Computed values

compound, symmetry, case, method, longest distance from Zr to its first shell of neighbours [Å], strain normal to the (001) plane [%]
KZrF₅, Immm, biaxially strained by -0.5% in the (001) plane, r2SCAN, 2.083, 0.033